Measurements on Mg3Bi2 (P-3m1) find a density of 5.94 g/cm³ (hexagonal) and a = 4.68, c = 7.42 Å (D5_2 type). Calculations on alpha-magnesium bismuthide (P-3m1) with PBEsol yield a mass density of 5.920 g/cm3, an average nearest-neighbor distance ⟨dNN⟩ of 2.957 Å, a unit-cell parameter a of 4.658 Å, a c-axis lattice parameter of 7.328 Å and a mean Bi-site bond distance (CN = 7) of 3.019 Å.
Calculations on DyReB3 (P2_1/m) with PBE (remark: 4f levels left out) yield a calculated band gap Eg of 0.0 eV.
With PBE+D3(BJ), we obtain for WSeS (tungsten sulfoselenide) (P-3m1) (4 + 4 superlattice) a K0 of 62 GPa.
With r²SCAN, we obtain for LiGaH4 (lithium gallium hydride) (I-4) a magnetic moment per atom of 0.0 μB per atom.